{"formula": "Ba-Pt-In compound Ba3Pt2In3", "sg": "Cmcm", "xc": "r²SCAN", "energy above hull [meV/atom]": 37, "cohesive energy [eV/atom]": 3.83, "states at Fermi level [per eV per atom]": 0.66, "unenhanced Sommerfeld coefficient [mJ/(mol K²)]": 12.40, "density [g/cm³]": 7.72, "formation energy with spin-orbit coupling [eV/atom]": -0.724}
{"formula": "Hf-Nb-Mo compound HfNbMo6", "sg": "Amm2", "xc": "r²SCAN", "energy above hull [meV/atom]": 54, "cohesive energy [eV/atom]": 5.88, "states at Fermi level [per eV per atom]": 0.54, "unenhanced Sommerfeld coefficient [mJ/(mol K²)]": 10.16, "density [g/cm³]": 10.72, "formation energy with spin-orbit coupling [eV/atom]": -0.056}
{"formula": "Gd-Ni compound Gd3Ni2", "sg": "C2/m", "xc": "r²SCAN", "energy above hull [meV/atom]": 0.0, "cohesive energy [eV/atom]": 4.53, "states at Fermi level [per eV per atom]": 0.84, "unenhanced Sommerfeld coefficient [mJ/(mol K²)]": 9.85, "density [g/cm³]": 8.49}
{"formula": "Mg2Ir3Zn6", "sg": "C2/m", "xc": "r²SCAN", "energy above hull [meV/atom]": 73, "cohesive energy [eV/atom]": 3.33, "states at Fermi level [per eV per atom]": 0.37, "unenhanced Sommerfeld coefficient [mJ/(mol K²)]": 9.6, "density [g/cm³]": 10.8, "formation energy with spin-orbit coupling [eV/atom]": -0.263}